At the r2SCAN+U level, the triclinic Fe2GeO5 (001) surface in P-1 (top layer 2 O, then Fe and O) shows a site-projected magnetic moment of the outermost Fe atoms of 3.79 μB.
According to r²SCAN, a Sb-for-Si substitution (Sb_Si) in hexagonal TiSiC2 in P63mc (1 in 8) (remark: doubtful) has a substitutional energy of 3.0 eV.
At the r2SCAN + spin-orbit coupling level, Mg2Si2AsP3 in C2 shows a relaxation-time-normalized electrical conductivity of the undoped crystal along its most conductive axis at 900 K of 0.00034 ×10¹⁸ per Ω m s, a second-highest principal conductivity over scattering time at 900 K without doping of 0.00033 ×10¹⁸ per Ω m s and an undoped σ/τ along the least conducting axis at 900 K of 0.00032 ×10¹⁸ per Ω m s.
According to HSE06, the beta-FeP4 (001) surface (top layer P, then P and Fe, from the bulk band edges) has a surface electron affinity (EA) of 4.5 eV.
At the r²SCAN level, monoclinic Ag4CdGe2S7 in Cc shows a ΔE_hull of 4 meV per atom, a crystal binding energy relative to isolated atoms of 3.31 eV/atom and a density ρ of 4.78 g/cm^3.
At the r²SCAN level, orthorhombic Tl2Au4S3 in Pmmn shows a frequency of the highest polar LO mode of 364 cm-1.
According to r²SCAN, tetragonal CrMn2Ni9 in P4/mmm has a net magnetization of 1.2 μB per atom.
According to r²SCAN, tetragonal Ba2CuGe2O7 in P-421m has an electron occupation of the 5p subshell per barium atom of 5.9, a normalized first moment of the occupied Ba 5p projected density of states about the VBM of -11.10 eV, an electron occupation of the 3d subshell per copper atom of 9.2, a normalized first moment of the occupied Cu 3d projected density of states about the VBM of -1.67 eV, an electron occupation of the 4s subshell per germanium atom of 0.5 and a normalized first moment of the occupied Ge 4s projected density of states about the VBM of -7.46 eV.
At the r²SCAN level, orthorhombic Ti4NbW3Cu4 in Fmm2 shows a length of lattice vector a of 6.326 Å, a b lattice parameter of 6.328 Å, a lattice parameter c of 17.73 Å, a density ρ of 10.20 g/cm^3 and a ⟨dNN⟩ of 2.642 Å.
According to r2SCAN+rVV10 with HSE06 band edges, Fe on Te's site in TeSe2 in R-3m (in the growth that favours it most) (remark: further charges may be stable) has a defect formation energy with EF halfway between the VBM and CBM of 0.54 eV.
At the HSE06 on a learned potential's paths level, Al migration by the vacancy mechanism in InAlN2 in Pna21 (charge: 3, path: the easiest) shows an activation barrier for hopping of 3.24 eV.
According to r2SCAN+rVV10, triclinic AuPaCl6 in P-1 has a mean atoms-in-molecules (AIM) basin volume for Au of 27.1 Å^3, a mean atoms-in-molecules (AIM) basin volume for Pa of 17.6 Å^3 and a mean atoms-in-molecules (AIM) basin volume for Cl of 29.9 Å^3.
At the HSE06 level, monoclinic Rb2Ag(SCN)3 in P21/c shows a calculated direct gap Eg^dir of 4.32 eV and a bandgap calculated with spin–orbit coupling (SOC) of 4.27 eV.
At the r²SCAN level, monoclinic Ba3Pd4As4 in C2/m shows a mean imaginary part of the interband dielectric function from 800 to 2500 nm of 19.
At the r²SCAN level, rhombohedral Ir3S8 in R-3 shows a Pugh's ductility index (B/G) of 1.39, a longitudinal sound velocity vL of 5.69 km/s, a shear-wave speed cs of 3.44 km/s, a Debye velocity of 3.81 km/s, a Debye temperature (ΘD) of 443 K and a κ_min of 1.1 W/m·K.
At the r2SCAN+rVV10 level, triclinic C10H8AgCuN5O8 in P-1 shows an electric field gradient Vzz at Ag of -13.7 ×10²¹ V/m² and a silver electric field gradient (EFG) asymmetry parameter of 0.56.